Compound	Space group	Case	Method	Remark	Result
Ca3VN3	Cmcm	v_Ca defect, on the 4c site with fractional coordinates (0, 0.11, 0.25)	r2SCAN with HSE06 band edges	further charges may be stable	zero-phonon transition energy for electron capture by the q = -1 defect 0.95 eV; relaxation energy for electron capture in charge state -1 0.22 eV; avg. phonon energy (e⁻ capture at q = -1) 59 meV; lower-bound estimate of the Huang–Rhys parameter S for electron trapping in charge state -1 3.7; classical electron capture barrier for charge state -1 0.61 eV; emission peak energy for radiative electron capture in charge state -1 0.73 eV
bismuth tetratitanate	C2/c	Pb_Bi defect	r2SCAN with HSE06 band edges	-	zero-phonon transition energy for electron capture by the q = 0 defect 2.81 eV; relaxation energy for electron capture in charge state 0 0.66 eV; avg. phonon energy (e⁻ capture at q = 0) 58 meV; classical electron capture barrier for charge state 0 1.77 eV; emission peak energy for radiative electron capture in charge state 0 2.16 eV; photoluminescence linewidth at 300 K for recombination of a conduction-band electron with the defect in charge state 0 0.51 eV
MgScGaO4	Imma	N_O defect, Wyckoff site 8i, x = 0.24, y = 0.25, z = 0.0	r2SCAN with HSE06 band edges	-	zero-phonon transition energy for electron capture by the q = 0 defect 2.51 eV; avg. phonon energy (e⁻ capture at q = 0) 63 meV; emission peak energy for radiative electron capture in charge state 0 1.46 eV
Ba2WO3F4	Cc	V_F defect, Wyck. 4a, frac. coords. 0.32 0.46 0.06	r2SCAN with HSE06 band edges	further charges may be stable	ZPL for capture of a valence-band hole (initial charge state 0) 4.23 eV; relaxation energy for hole capture in charge state 0 1.03 eV; mean phonon energy ħω for hole capture at q = 0 80 meV; ΔE_b (classical, nonradiative hole capture, q = 0) 2.47 eV; vertical emission energy for radiative hole capture by the 0 state 3.20 eV; luminescence band width at 300 K for capture of a hole by the defect with charge 0 0.71 eV